First-principles data

According to r2SCAN meta-GGA, Mn2Co2RhPtAl2 in #115 has a small-sphere absorption in water over the 400–700 nm range of 11 μm²/μm³ and a small-sphere absorption in water over the 700–1350 nm range of 7.0 μm²/μm³.
According to r2SCAN meta-GGA, Zr3Co2PtAl3 in P-62m has a small-sphere absorption in water over the 400–700 nm range of 12 μm²/μm³ and a small-sphere absorption in water over the 700–1350 nm range of 2.8 μm²/μm³.
At the r2SCAN+rVV10 level, Y2AlSb in #38 shows a small-sphere absorption in water over the 400–700 nm range of 13 μm²/μm³ and a small-sphere absorption in water over the 700–1350 nm range of 8.6 μm²/μm³.
At the r2SCAN meta-GGA level, CaMg2Rh2 in #127 shows a small-sphere absorption in water over the 400–700 nm range of 21 μm²/μm³ and a small-sphere absorption in water over the 700–1350 nm range of 6.5 μm²/μm³.
At the r2SCAN meta-GGA level, Ba2Pd6Bi in #12 shows a small-sphere absorption in water over the 400–700 nm range of 21 μm²/μm³ and a small-sphere absorption in water over the 700–1350 nm range of 7.1 μm²/μm³.
At the r2SCAN meta-GGA level, TaV2Fe3 in #123 shows a small-sphere absorption in water over the 400–700 nm range of 11 μm²/μm³ and a small-sphere absorption in water over the 700–1350 nm range of 5.0 μm²/μm³.
At the r2SCAN meta-GGA level, Ni7Ir3Si4 in #12 shows a small-sphere absorption in water over the 400–700 nm range of 16 μm²/μm³ and a small-sphere absorption in water over the 700–1350 nm range of 4.5 μm²/μm³.
According to r2SCAN meta-GGA, Mg4TaRh5 in P4/mmm has a small-sphere absorption in water over the 400–700 nm range of 20 μm²/μm³ and a small-sphere absorption in water over the 700–1350 nm range of 5.8 μm²/μm³.
At the r2SCAN meta-GGA level, ScTaPd6 in P4/mmm shows a small-sphere absorption in water over the 400–700 nm range of 7.8 μm²/μm³ and a small-sphere absorption in water over the 700–1350 nm range of 1.7 μm²/μm³.
According to r2SCAN meta-GGA, Dy2Rh3Si5 in C2/c has a small-sphere absorption in water over the 400–700 nm range of 14 μm²/μm³ and a small-sphere absorption in water over the 700–1350 nm range of 6.0 μm²/μm³.
At the r2SCAN meta-GGA level, U3Si2C2 in #139 shows a small-sphere absorption in water over the 400–700 nm range of 14 μm²/μm³ and a small-sphere absorption in water over the 700–1350 nm range of 4.2 μm²/μm³.
At the r2SCAN meta-GGA level, MgPd2Zn2 in #127 shows a small-sphere absorption in water over the 400–700 nm range of 21 μm²/μm³ and a small-sphere absorption in water over the 700–1350 nm range of 6.4 μm²/μm³.
At the r2SCAN meta-GGA level, La4NiGa3 in #25 shows a small-sphere absorption in water over the 400–700 nm range of 17 μm²/μm³ and a small-sphere absorption in water over the 700–1350 nm range of 5.2 μm²/μm³.
According to r2SCAN meta-GGA, ScHf3 in #59 has a small-sphere absorption in water over the 400–700 nm range of 12 μm²/μm³ and a small-sphere absorption in water over the 700–1350 nm range of 5.4 μm²/μm³.
At the r2SCAN meta-GGA level, CuAgZn4 in P4/mmm shows a small-sphere absorption in water over the 400–700 nm range of 12 μm²/μm³ and a small-sphere absorption in water over the 700–1350 nm range of 3.6 μm²/μm³.
At the r2SCAN meta-GGA level, Mg8Ag2Al in #44 shows a small-sphere absorption in water over the 400–700 nm range of 7.6 μm²/μm³ and a small-sphere absorption in water over the 700–1350 nm range of 2.3 μm²/μm³.
According to r2SCAN meta-GGA, CaLaCuSn in #216 has a small-sphere absorption in water over the 400–700 nm range of 17 μm²/μm³ and a small-sphere absorption in water over the 700–1350 nm range of 6.6 μm²/μm³.
According to r2SCAN+U, Ce7O12 in R-3 has a small-sphere absorption in water over the 400–700 nm range of 0.44 μm²/μm³ and a small-sphere absorption in water over the 700–1350 nm range of 0.64 μm²/μm³.
At the r2SCAN meta-GGA level, Pd2PtCu5 in #139 shows a small-sphere absorption in water over the 400–700 nm range of 20 μm²/μm³ and a small-sphere absorption in water over the 700–1350 nm range of 4.2 μm²/μm³.
According to r2SCAN meta-GGA, Y5Mg4Ru4 in #87 has a small-sphere absorption in water over the 400–700 nm range of 13 μm²/μm³ and a small-sphere absorption in water over the 700–1350 nm range of 3.9 μm²/μm³.